Simulation summary

| crystal | space group | functional | result |
|---|---|---|---|
| Ge2SSe | R-3m, #166 | PBEsol | conventional cell volume (hexagonal axes) 243.0 Å³; number of atoms in the cell 12; volume per atom 20.25 Å³ |
| Zn4SSeTe2 | P3m1, #156 | r2SCAN | cell volume 198.3 Å³; number of atoms in the cell 8 |
| Pt2SiGe | Pmc2_1, #26 | PBEsol | unit-cell volume 124.4 Å³; number of formula units Z 2 |
| Ba3AgS2 | Cmcm, #63 | r²SCAN+rVV10 | unit cell volume (Z = 4) 808.3 Å³ |
| sodium sulfhydrate | P2_1/m, #11 | PBEsol+D3 | cell volume (Z = 2) 95.44 Å³; volume per atom 15.91 Å³ |
| elemental lead | Fm-3m, #225 | PET-OMat-S (machine-learned potential) | unit cell volume 130.0 Å³; number of atoms in the cell 4 |
| ZrNb2Ti3Ge2Si | Amm2 | r2SCAN | unit cell volume (18 atoms) 301.6 Å³ |
| Fr3AlCl6 | Pbcm, #57 | r²SCAN+rVV10 | volume of the unit cell (Z = 8) 2605 Å³ |
| Ti2Sn | Pnma, #62 | PBEsol | cell volume V (Z = 4) 214.2 Å³ |
| potassium sulfhydrate | P2_1/m, #11 | BEEF-vdW | unit-cell volume 149.1 Å³; number of formula units Z 2; volume per atom 24.86 Å³ |
| MgMnIn4Se7S | Cm, #8 | PBEsol | cell volume (Z = 2) 695.1 Å³ |
| yttrium sesquioxide | Pbcn, #60 | PBEsol | unit cell volume 276.6 Å³; number of atoms in the cell 20 |
| ZrNbMo2Si2 | Pmn21 | r2SCAN | cell volume V 193.7 Å³; number of formula units Z 2; volume per atom 16.14 Å³ |
| AuGeP | R3m | r2SCAN | unit cell volume (hexagonal axes, Z = 3) 196.2 Å³; volume per atom 21.80 Å³ |
| strontium zirconium trioxide | R3c, #161 | PET-OMAD-S (machine-learned potential) | unit-cell volume (hexagonal axes, 30 atoms) 411.9 Å³; volume per atom 13.73 Å³ |
| Sr3Rh7Cu2 | R-3m, #166 | PBEsol | volume of the unit cell (hexagonal axes) 624.3 Å³; number of atoms in the cell 36 |
| In4NP3 | R3m, #160 | MACE-MPA-0+D3(BJ) (machine-learned potential) | unit cell volume (hexagonal axes) 554.9 Å³; number of atoms in the cell 24; volume per atom 23.12 Å³ |
| V5CoPt4 | P4/mmm | SevenNet-0 (machine-learned potential) | unit cell volume 137.2 Å³; number of formula units Z 1 |
| C14 WBe2 | - | r2SCAN | unit-cell volume 124.7 Å³; number of atoms in the cell 12; volume per atom 10.39 Å³ |
| BaAgP | P6_3/mmc, #194 | r2SCAN | volume of the conventional unit cell 157.0 Å³; number of formula units Z 2; volume per atom 26.17 Å³ |
| Ga3Al2P4Sb | Imm2, #44 | GFN1-xTB (tight binding) | conventional cell volume 458.1 Å³; number of atoms in the cell 20; volume per atom 22.91 Å³ |
| ZrMoN2 | P-6m2, #187 | LDA | unit cell volume (4 atoms) 42.02 Å³ |
| ScSe2 | P-1, #2 | PET-OMAD-S+D3(BJ) (machine-learned potential) | unit-cell volume (6 atoms) 135.5 Å³ |
| Hf3B3Sb2 | P-3m1, #164 | r2SCAN | volume of the conventional unit cell (16 atoms) 256.5 Å³ |
| HfSnSe2Te2 | P-3m1, #164 | HSE06+D3(BJ) | conventional cell volume 157.6 Å³; number of atoms in the cell 6 |
| BeCdSe2 | Pmn2_1, #31 | PET-MAD-S 1.6 (machine-learned potential) | volume of the unit cell 178.0 Å³; number of formula units Z 2 |
| YSbO2S | P2/c, #13 | PBE | conventional cell volume (Z = 4) 403.8 Å³ |
| C7H13NO8 | P2_1, #4 | r²SCAN+rVV10 | cell volume V (Z = 2) 488.9 Å³ |
| Hf2PN2 | P6_3/mmc, #194 | r2SCAN | volume of the conventional unit cell 144.8 Å³; number of formula units Z 2 |
| Na2Li2PbSb2 | R-3m, #166 | r2SCAN | cell volume V (hexagonal axes, Z = 3) 542.4 Å³ |
| La3IrZn | Fmmm | r2SCAN | conventional cell volume (Z = 8) 1072 Å³ |
| tungsten monophosphide | P-6m2, #187 | r2SCAN | cell volume V 28.95 Å³; number of formula units Z 1; volume per atom 14.48 Å³ |